{"compound": "Ru4 Sc3 Ti1", "space_group": "Im-3m, no. 229", "method": "PBE", "remark": "doubtful: it includes the strain energy of another functional's geometry", "mixing enthalpy with respect to Pm-3m ScRu and Pm-3m TiRu [meV atom⁻¹]": 7.439}